[r²SCAN] Na3P4 (R-3c): formation enthalpy = -0.4 eV/atom